Simulation summary

According to r2SCAN, Y<sub>6</sub>PtO<sub>12</sub> in R-3 has a partial DOS of Y 4d states at E<sub>F</sub> per eV and Y atom of 0.025, a partial DOS of Pt 5d states at E<sub>F</sub> per eV and Pt atom of 1.23 and a partial DOS of O 2p states at E<sub>F</sub> per eV and O atom of 0.21.
At the PBEsol level, La<sub>3</sub>Fe<sub>2</sub>O<sub>7</sub> in I4/mmm shows a density of states N(E) averaged over approximately E<sub>F</sub> ± 0.4 eV of 0.449 states/eV per atom, a near-E<sub>F</sub> spin polarization of -59.06 % and a largest atomic spin magnetic moment of 2.237 μB.